Simulation summary

| crystal | symmetry | theory | E_form [eV atom⁻¹] | lab value |
|---|---|---|---|---|
| ScCrCoB6 | #51 | PBE | -0.6 | - |
| CoRh3O6 | P21 | r²SCAN | -1.0 | - |
| InGe2SCl | P3m1 | vdW-DF3-opt2 | -0.5 | - |
| CuF3 | R-3 | r2SCAN+rVV10 | -1.6 | - |
| layered antiperovskite Na4OI2 | - | r2SCAN+rVV10 | -1.5 | - |
| Ta2Si | #140 | PBEsol | -0.6 | formation enthalpy -30 kcal/mol (298 K) |
| CoF3 | #15 | r2SCAN+U | -2.1 | CoF3 (R-3c): formation enthalpy -790 kJ/mol (298 K) |
| Ra3Fe4MoO12 | #5 | r2SCAN+U | -2.2 | - |